Calculated properties

Cs₈OI₃Br₃ (space group R3̄m); r²SCAN+rVV10; energy above hull 72 meV/atom; cohesive energy 2.93 eV/atom; density 3.59 g/cm³; formation energy with spin-orbit coupling -1.728 eV/atom